At the PBE level, rhombohedral Fe₁₇Gd₂ shows a unit-cell volume (hexagonal axes) of 771.2 Å³ and a number of formula units Z of 3.
At the r2SCAN+U level, tetragonal MoCrSiO₆ in P4₂nm, no. 102 shows a unit-cell volume of 171.9 Å³ and a number of atoms in the cell of 18.
At the r2SCAN level, L10 FeCo shows a unit-cell volume of 22.34 Å³ and a number of formula units Z of 1.
According to r2SCAN, Al2In2N2PAs in Pmm2 has a unit-cell volume (Z = 1) of 142.1 Å³.
At the r2SCAN+rVV10 level, tetragonal In₂BaTe₄ in I422, no. 97 shows a unit-cell volume (14 atoms) of 523.0 Å³.
According to r2SCAN, monoclinic Nb₂GaLuO₈ in Cm, no. 8 has a unit-cell volume of 327.5 Å³ and a number of atoms in the cell of 24.
At the PBEsol level, cubic Ge₇C in P-43m, no. 215 shows a unit-cell volume of 157.5 Å³ and a number of atoms in the cell of 8.
According to PET-OMat-S (machine-learned potential), Pt3Li3ZnGe in Pmm2 has a unit-cell volume (Z = 1) of 115.4 Å³ and a volume per atom of 14.42 Å³.